{"compound": "HfPt3Pd4", "space_group": "Immm", "system": "(010) surface, 9.9 Å film", "method": "TM", "remark": "doubtful: it includes the strain energy of another functional's geometry", "E_surf [J m⁻²]": 2.38}
{"compound": "Mg3Sn", "space_group": "P63/mmc", "system": "(10-11) surface, ending in MgSn over 2 Mg", "method": "DFT (r2SCAN)", "E_surf [J m⁻²]": 0.66}
{"compound": "LaMoN3", "space_group": "Pna21", "system": "(100) surface", "method": "DFT (r2SCAN)", "E_surf [J m⁻²]": 0.85}
{"compound": "chalcopyrite copper thiogallate", "system": "(110)-oriented surface", "method": "DFT (r2SCAN)", "E_surf [J m⁻²]": 0.54}